Ca4Bi2O (I4/mmm) / HSE / calculated E_gap: 1.45 eV
SrZrW2N6 (C2/c) / evGW0 / calculated E_gap: 2.97 eV
BaGaIO6 (P312) / HSE / calculated E_gap: 4.45 eV
ThSnCl6 (P-31c) / HSE / calculated E_gap: 3.96 eV
Ac2BiIrO8 (P-1) / HSE / calculated E_gap: 2.20 eV
SiNF (Pmn21) / GW (G0W0@r²SCAN) / calculated E_gap: 8.46 eV
K2CaMgBi2 (P-4m2) / r²SCAN+rVV10 / calculated E_gap: 1.11 eV
Sr4SnSbO (Cmcm) / HSE / calculated E_gap: 0.00 eV
C8H8ClCuN2 (P-1) / HSE / calculated E_gap: 4.35 eV
C20H32CoN6O12 (P-1) / HSE / calculated E_gap: 2.71 eV
Tl2ReOCl5 (I4mm) / HSE / calculated E_gap: 1.95 eV
MnFe3B4 (C2/m) / HSE / calculated E_gap: 0.00 eV
SnSi3 (Pmmn), -4.5% uniaxial strain along [010] / CAM-B3LYP / calculated E_gap: 3.35 eV
HfGeO4 (Cmmm), -3.6% biaxial strain in the (100) plane / rev-vdW-DF2 / calculated E_gap: 1.74 eV
Co2NiPt2Cu (I4/mmm) / HSE / calculated E_gap: 0.00 eV
LuB3C3 (P-62m) / r²SCANh / calculated E_gap: 0.89 eV